DFT results

GeSSe (space group P3m1)
functional: PET-MAD-S 1.6+D3(BJ) (machine-learned potential)
unit cell volume: 63.39 Å³
number of atoms in the cell: 3

Sn3As2Se6 (space group P-3)
functional: r2SCAN-L
cell volume (11 atoms): 315.9 Å³

ICl3 (space group P-1)
functional: r2SCAN+D4
cell volume: 245.6 Å³
number of atoms in the cell: 8

ScGaAlN3 (space group P3m1)
functional: PET-OMat-S (machine-learned potential)
unit cell volume (6 atoms): 59.48 Å³

Cu2GeSTe2 (space group Cm)
functional: HSE12s+SOC
unit cell volume (Z = 2): 289.5 Å³

MoWO5 (space group Pmma)
functional: PET-OMat-S (machine-learned potential)
cell volume: 175.8 Å³
number of atoms in the cell: 14

Y3Pd4As4 (space group Immm)
functional: hybrid DFT (HSE06)
unit-cell volume (Z = 2): 425.7 Å³

In3Ga4NAs6 (space group Cm)
functional: SevenNet-l3i5+D3(BJ) (machine-learned potential)
unit cell volume: 645.1 Å³
number of atoms in the cell: 28

K4MgTe3 (space group P21)
functional: r2SCAN+rVV10
volume of the conventional unit cell: 621.6 Å³
number of atoms in the cell: 16

Pt4Ge4TeS3 (space group R3)
functional: r2SCAN+SOC
volume of the unit cell (hexagonal axes, 36 atoms): 651.6 Å³

SrPbW2O8 (space group I-4)
functional: TPSS
cell volume: 360.7 Å³
number of formula units Z: 2

C2H18MnN2O12S2 (space group P-1)
functional: r2SCAN+U+rVV10
cell volume (Z = 1): 314.5 Å³
volume per atom: 8.500 Å³